DFT results

Calculations on ZrF2 (space group R3m) with rVV10 yield a conventional cell volume (hexagonal axes, 9 atoms) of 126.5 Å³.